Simulation summary

delta-GaSe in P63mc
functional: r2SCAN and r2SCAN+rVV10
highest polar longitudinal frequency: 310 cm-1

tetragonal Al2InNP2 in No. 119, -1.5% uniaxial strain along [001]
functional: PBEsol
energy relative to the unstrained cell: 0.755 meV/atom
uniaxial stress, positive in tension: -0.855 GPa

KNaSe in P4/nmm
functional: GAM
lowest optical phonon at the zone centre (negative if imaginary): 67.15 cm⁻¹
mean electronic relative permittivity: 3.812
long-wavelength refractive index (mean over directions): 1.952
birefringence (extraordinary less ordinary index): -0.012

tetragonal AlSr2HO3 in No. 107
functional: r2SCAN
field gradient Vzz (Al): 1.46 ×10²¹ V/m²
field gradient's asymmetry (Al): 0.00
quadrupole coupling size (Al): 5.18 MHz
highest NQR line (Al): 1.55 MHz
field gradient Vzz (H): 0.066 ×10²¹ V/m²
field gradient's asymmetry (H): 0.00

K3CeU2Se6 in C2/m
functional: r2SCAN+rVV10 shifted to the HSE06 gap
theoretical onset above band gap: 0.00 eV
onset of direct absorption at 10 per μm: 1.22 eV
direct absorption at 589 nm: 10 per μm
efficiency of an ideal solar cell 0.5 μm thick by direct absorption: 31.3 %

orthorhombic Al4NiBeO8(011) surface in No. 36
functional: r2SCAN+U
surface energy: 1.93 J/m2

CuNpO4 in P21/c
functional: r2SCAN
elastic constant (C46): -28.3 GPa

rhombohedral SnCr2FeO6 in No. 146
functional: PBEsol
lowest optical phonon at the zone centre (negative if imaginary): 167.1 cm⁻¹

SrMg2TeO6 in R-3
functional: PBEsol
lowest optical phonon at the zone centre (negative if imaginary): 104.5 cm⁻¹
mean electronic relative permittivity: 3.484
long-wavelength refractive index (mean over directions): 1.867
birefringence (extraordinary less ordinary index): 0.065

tetragonal SnBa4S5 in No. 79
functional: r2SCAN+rVV10
elastic constant (C11): 90.0 GPa
elastic constant (C12): 23.0 GPa
elastic constant (C13): 16.7 GPa
elastic constant (C33): 99.5 GPa
elastic constant (C44): 11.2 GPa
elastic constant (C66): 21.8 GPa

BaSrHf2O6 in P4/mmm
functional: PBEsol
theoretical smallest direct gap: 3.678 eV

monoclinic LaFe4Cm3O12 in No. 6
functional: r2SCAN+U
other spins edge below the valence band top: 0.05 eV
other spins edge above the conduction band bottom: 0.01 eV

Ca(001) on LaOBr(001) (matlockite structure)
functional: r2SCAN+rVV10
remark: this method failed a lab check: a work of adhesion's change between two substrates
work of separation: 0.29 J/m²
work of adhesion (at most twice the metal's surface energy): 0.29 J/m²
contact angle: 118 degrees

monoclinic C12H16Cl4N2Pd in No. 12
functional: r2SCAN+rVV10
energy of formation: -0.24 eV/atom

T2-Al2MgC2, vacancy on the carbon sublattice (V_C)
functional: DD-RSH-CAM
transition level above valence band (+2/+1): 1.78 eV
transition level below conduction band (+2/+1): 0.86 eV
transition level above valence band (+1/0): 1.94 eV
transition level below conduction band (+1/0): 0.69 eV
transition level above valence band (0/-1): 2.17 eV
transition level below conduction band (0/-1): 0.46 eV

rhombohedral InRbC2O6 in No. 148
functional: LDA
energy of formation: -1.81 eV/atom

orthorhombic AlY2Si2 in No. 71
functional: r2SCAN
superconducting temperature at other mu star (0.10): 0.87 K
superconducting temperature at other mu star (0.16): 0.00 K

tetragonal NiBa2AsN in No. 123
functional: HSE06
sizes of the largest moments within atomic spheres (Ni): 0.21 μB

monoclinic Ni4Ti2ZrHfGe4 in No. 6
functional: PET-OMat-S (machine-learned potential)
energy of formation: -0.70 eV/atom

cubic tin diselenide (SnSe2) in No. 227, negative charge carriers (e⁻)
functional: HSE06 + spin-orbit coupling
Seebeck coefficient at 600 K (doping 1e+18 per cm³): -545 μV/K
Seebeck coefficient at 600 K (doping 1e+19 per cm³): -349 μV/K
Seebeck coefficient at 600 K (doping 1e+20 per cm³): -166 μV/K
Seebeck coefficient at 600 K (doping 1e+21 per cm³): -46 μV/K

Ag2Au8Zn3 in Cmmm
functional: r2SCAN
states at the Fermi level: 0.26 per eV per atom

cubic Ni2ZnSb in No. 225, on the lattice of MgNi2Sb
functional: MS2
net moment: 0.00 μB/atom

monoclinic SiSeS in No. 12
functional: r2SCAN+rVV10 shifted to the HSE06 gap
onset of direct absorption at 1 per μm: 3.82 eV
theoretical onset above band gap: 0.67 eV
onset of direct absorption at 10 per μm: 4.55 eV
direct absorption at 589 nm: 0.00 per μm
efficiency of an ideal solar cell 0.5 μm thick by direct absorption: 0.3 %

hexagonal Mg14YCa in No. 187
functional: r2SCAN
elastic constant (C11): 47.5 GPa
elastic constant (C12): 44.3 GPa
elastic constant (C13): 17.1 GPa
elastic constant (C33): 80.1 GPa
elastic constant (C44): 19.9 GPa

cubic Ga2Ca6NF in No. 225
functional: r2SCAN
field gradient Vzz (Ca): -2.75 ×10²¹ V/m²
field gradient's asymmetry (Ca): 0.00
quadrupole coupling size (Ca): 2.71 MHz
highest NQR line (Ca): 0.582 MHz
field gradient Vzz (Ga): 0.00 ×10²¹ V/m²
field gradient Vzz (N): 0.00 ×10²¹ V/m²

tetragonal Sn4PdNi in No. 123
functional: r2SCAN
states at the Fermi level per eV per atom of its element (Ni 3d): 0.43
states at the Fermi level per eV per atom of its element (Pd 4d): 0.18
states at the Fermi level per eV per atom of its element (Sn 5s): 0.098
states at the Fermi level per eV per atom of its element (Sn 5p): 0.27

tetragonal CrRbF3 perovskite in No. 140
functional: r2SCAN+U shifted to the HSE06 gap
onset of direct absorption at 1 per μm: 4.00 eV
theoretical onset above band gap: 0.03 eV
onset of direct absorption at 10 per μm: 4.13 eV
direct absorption at 589 nm: 0.00 per μm
efficiency of an ideal solar cell 0.5 μm thick by direct absorption: 0.0 %

zincblende aluminum arsenide, indium hopping between interstitial positions, charge state +1
functional: r2SCAN
migration barrier (in all three dimensions): 0.69 eV

β-HfMo2O8 in C2/c, Pm on Hf's site
functional: r2SCAN with HSE06 band edges
emission width at 300 K (electron capture at charge 0): 0.70 eV

orthorhombic Au2Cs3F in No. 63
functional: r2SCAN shifted to the HSE06 gap
theoretical onset above band gap: 0.15 eV
onset of direct absorption at 10 per μm: 3.11 eV
direct absorption at 589 nm: 0.00 per μm
efficiency of an ideal solar cell 0.5 μm thick by direct absorption: 8.1 %

monoclinic Zr2PdS4 in No. 12
functional: r2SCAN
density: 4.69 g/cm³
energy above competing phases: -3 meV/atom
cohesive energy: 5.45 eV/atom

MnVF4 in Cmmm
functional: r2SCAN+U
largest atomic moment: 4.27 μB
magnetisation: 0.30 T
lead of parallel spins over the best other order: -9 meV per magnetic atom